DFT results

formula; symmetry; experimental value; theory; Debye temperature [K]
marcasite-type FeSe2; Pnnm; Debye temperature 366 K (calorimetric, low-temperature limit); PBE0; 478
fluorite-type LuH2; Fm-3m; Debye temperature 361 K; hybrid DFT (HSE06); 396